Simulation summary

compound	space group	system	theory	result
Rb2Mg(H2P2O7)2·2H2O	P-1	conduction-band electrons	HSE06 + SOC	thermoelectric power (TEP) at 600 K with doping of 1e+18 per cubic centimetre -497 uV/K; thermoelectric power (TEP) at 600 K with doping of 1e+19 per cubic centimetre -301 uV/K; thermoelectric power (TEP) at 600 K with doping of 1e+20 per cubic centimetre -126 uV/K
thorium nitride iodide (ThNI)	P4/nmm	I-on-N antisite defect	r2SCAN+rVV10 with HSE06 band edges	no-phonon line energy for hole trapping by the defect in charge state +1 2.96 eV; Franck-Condon shift d_FC for capture of a hole by a center of charge +1 0.41 eV; ⟨ħω⟩ (h⁺ capture, initial q = +1) 37 meV; classical barrier height E_b for nonradiative h⁺ capture at q = +1 4.01 eV; peak emission energy E_em for hole capture at charge +1 (if radiative) 2.55 eV; emission bandwidth at 300 K for hole capture by a center of charge +1 0.37 eV
baddeleyite (zirconia)	-	(001) surface plane, O-terminated, with O and Zr beneath	r²SCAN	vertical relaxation of surface oxygen (negative towards the centre of the slab) -0.13 Å
SmPd2Al3	P6/mmm	-	r²SCAN	electron-phonon interaction constant λ_el-ph 0.42; share of the total EPC constant due to the three lowest-frequency phonon branches 29 %; superconducting transition temperature neglecting 4f magnetic moments 0.43 K; anisotropic superconducting T_c neglecting 4f magnetic moments 0.68 K; T_c (McMillan, no 4f moments) 0.49 K; T_c (Allen-Dynes, no 4f moments) 0.50 K
Ba2LaAg5Se6	C2/m	holes	HSE06 + SOC	thermoelectric power (TEP) at 300 K with doping of 1e+18 per cubic centimetre 452 uV/K; thermoelectric power (TEP) at 300 K with doping of 1e+19 per cubic centimetre 260 uV/K; thermoelectric power (TEP) at 300 K with doping of 1e+20 per cubic centimetre 104 uV/K; thermoelectric power (TEP) at 300 K with doping of 1e+21 per cubic centimetre 41 uV/K
barium tetrafluorobromate (BaBr2F8)	I-4	-	HSE	optical permittivity ε_opt 2.47; refractive index 1.57; Δn 0.106; electronic zero-frequency reflectivity R(0) 0.049; clamped-ion polarisability 14.7 Å³ per formula unit
Cu2ScCrO4	P-3m1	-	r2SCAN+U	∂E_g/∂p 18.6 meV/GPa; computed slope of E_g versus the natural logarithm of volume -2.84 eV; d(log moment)/d(log volume) 0.33; bulk modulus 153 GPa
ZnNiPt2O6	Cmmm	at 300 K	r2SCAN+U	κ_L 26 W/m-K; monoisotopic lattice thermal conductivity 27 W/m-K; lattice thermal conductivity at a grain size of 100 nm 12 W/m-K; lattice thermal diffusivity α_L 9.3 mm²/s; C_V/V 2.81 MJ/(m³ K); heat-capacity-weighted phonon–phonon linewidth in per cent of frequency 1.1